* PbTlCsF6 (space group P312, no. 149): r2SCAN distance between the nearest thallium and fluorine atoms 2.18 Å, distance between the nearest lead and fluorine atoms 2.45 Å, distance between the nearest cesium and fluorine atoms 3.04 Å
* Pd4Ge (space group Cmmm, no. 65): r2SCAN mean atoms-in-molecules (AIM) basin volume for Pd 16.7 Å3, mean atoms-in-molecules (AIM) basin volume for Ge 12.2 Å3
* (10-10) Cu2Mg2Sr3Sb4 surface (space group P-3m1, no. 164), top layer half a plane of Sr, then MgCuSb2: r2SCAN+rVV10 surface energy per unit area 1.02 J m⁻²
* GaCuHf4 (space group P4/mcc, no. 124), neutral Cu monovacancy, 24-atom supercell: HSE12s N(E) within ~0.4 eV of EF 0.818 states/eV per atom
* CuSbOSe (space group Aem2, no. 39): r2SCAN with spin–orbit coupling magnitude of the valence-band spin splitting 20 meV, conduction-band spin splitting 16 meV, spin-splitting strength α in the conduction band 0.28 eV Å
* PtPdHf (space group P-3m1, no. 164): r2SCAN ħω_p (intraband, unscreened) 5.48 eV, lowest bare plasma energy over all polarisations 5.41 eV, lowest-energy plasmon 13.24 eV, solar-weighted absorptance of an optically thick sample 41 %, light transmittance τv of a 10 nm layer 27 %, width of the hyperbolic frequency range 0.00 eV
* LaSrAsS (space group R3m, no. 160): r2SCAN+rVV10 bulk modulus K 59 GPa
* AlZn3Sr4 (space group Pmm2, no. 25): r2SCAN Sr 4d PDOS at EF (states/eV/Sr atom) 0.85, Zn 3d PDOS at EF (states/eV/Zn atom) 0.008, Al 3p PDOS at EF (states/eV/Al atom) 0.76
* (101) AlGaCu2S4 surface (space group I-4, no. 82), top layer S, then Ga, S and Al, from the bulk band edges: HSE06 E_vac − E_CBM 3.58 eV
* V7IrSr16O32 (space group P4/mmm, no. 123): r2SCAN+U mass per unit volume 5.52 g cm⁻³, decomposition energy (negative if stable) 55 meV per atom
* MnB2S4O16 (space group P2_1/c, no. 14): r2SCAN+U mean atoms-in-molecules (AIM) basin volume for Mn 10.2 Å3, mean atoms-in-molecules (AIM) basin volume for B 1.1 Å3, mean atoms-in-molecules (AIM) basin volume for S 3.6 Å3, mean atoms-in-molecules (AIM) basin volume for O 15.6 Å3
* TaMnCu6Se8 (space group F-43m, no. 216): r2SCAN linear pressure coefficient of Eg -16.5 meV/GPa, calculated dE_g/d ln V 0.61 eV, d ln M/d ln V -0.11, bulk modulus B 36.8 GPa
* Cr2Mo2Te5 (space group P-1): r2SCAN+rVV10 (remark: the magnetic order is undecided) maximum on-site magnetic moment 3.73 μ_B, net magnetization 0.37 T, absolute DOS spin polarization at EF 47 %, FM stabilisation energy against the most favourable competing order 0.0 meV per magnetic atom
* V2CoNi2Si4 (space group P3m1): r2SCAN+SOC net magnetization 0.17 μ_B/atom
* Sc2CoNiC (space group P4/mmm): r2SCAN with spin–orbit coupling orbital moment μL of Co for spins parallel to the c axis 0.044 μ_B, orbital moment μL of Ni for spins parallel to the c axis 0.058 μ_B, mL(Ni) with spins along the a direction 0.037 μ_B
* FeSc5 (space group P-1, no. 2): BEEF-vdW N(E) within ~0.4 eV of EF 1.222 states/eV per atom
* Al5PdRh4 (space group P4/mmm, no. 123): r2SCAN shear modulus 99.7 GPa, E 257 GPa, Poisson coefficient 0.29, mass per unit volume 8.07 g cm⁻³, bulk modulus B 203 GPa, universal anisotropic index 0.30
* wurtzite-stannite MnCu2GeS4: r2SCAN vibrational Helmholtz free energy at 50 K 38 meV per atom, vibrational Helmholtz free energy at 100 K 35 meV per atom, vibrational Helmholtz free energy at 200 K 18 meV per atom, vibrational Helmholtz free energy at 298 K -9 meV per atom, vibrational Helmholtz free energy at 600 K -132 meV per atom, vibrational Helmholtz free energy at 1000 K -355 meV per atom
* cementite-type Cr3C: r2SCAN average on-site force constant of Cr 226 N/m, average on-site force constant of C 207 N/m
* SnRhMnTi (space group F-43m, no. 216): MACE-MPA-0 (machine-learned potential) mean atomic volume 15.5 Å³/atom
* Nb5Si3(101)/ZnPtF6(01-12) interface: r2SCAN+rVV10 shortest interatomic distance across the interface 2.03 Å, interface dipole Δ -2.99 eV
* SnO2(110) on a ZnO(10-10) substrate: r2SCAN+rVV10 with HSE06 band edges ΔEv (film relative to the substrate) -1.29 eV, ΔEc (film relative to the substrate) -0.960 eV [expt.: the interface of ZnO with SnO2: valence band offset 0 eV (in size)]
* NbK5O4Cl2 (space group Amm2, no. 38): r2SCAN E_hull 49 meV per atom, cohesion energy 4.35 eV/atom, mass per unit volume 2.53 g cm⁻³
* HfSrO3 (space group Cmcm, no. 63), holes: r2SCAN with spin–orbit coupling thermopower at 900 K for a doping level of 1e+18 cm⁻³ 875 μV/K, thermopower at 900 K for a doping level of 1e+19 cm⁻³ 677 μV/K, thermopower at 900 K for a doping level of 1e+20 cm⁻³ 479 μV/K, thermopower at 900 K for a doping level of 1e+21 cm⁻³ 284 μV/K